Simulation summary

SevenNet-0 (machine-learned potential) predicts that ZrNbCl6 (space group Fm-3m) has a unit cell volume (32 atoms) of 991.6 Å³.